DFT results

| formula | space group | theory | result |
|---|---|---|---|
| Mn₂NiGaN | P4/mmm | SevenNet-l3i5 (machine-learned potential) | volume of the unit cell 55.57 Å³; number of formula units Z 1 |
| aluminium trifluoride | P6₃22 | r2SCAN | volume of the unit cell (8 atoms) 77.60 Å³ |
| BaB₂PbO₆ | R-3 | r2SCAN | volume of the unit cell (hexagonal axes) 412.4 Å³; number of atoms in the cell 30 |
| Ti2CoPt2CuAl2 | P-4m2 | r2SCAN | volume of the unit cell 113.0 Å³; number of formula units Z 1 |